Calculated properties

Within r²SCAN, FeAs4 (space group C2/m) is found to have an elastic stiffness constant C44 of 81.4 GPa, an elastic stiffness constant C55 of 111 GPa, an elastic stiffness constant C66 of 71.6 GPa, an elastic stiffness constant C15 of 13.0 GPa, an elastic stiffness constant C25 of -20.6 GPa and an elastic stiffness constant C35 of 16.6 GPa. Within WC, ZnAlAsS (space group R3m) (-2.4% (0001) biaxial strain) is found to have a cell volume per atom of 20.8 Å³/atom. the (111) Sr6ZrO8 surface (space group Fm-3m) was studied in r²SCAN, where its specific surface energy equals 1.23 J/m². Within r2SCAN+rVV10 with HSE06 band edges, vanadium at the cadmium position in ordered CdTe0.75Se0.25 (space group P-43m) is found to have a no. of unpaired electrons for defect charge +1 of 2 and a no. of unpaired electrons for defect charge 0 of 3.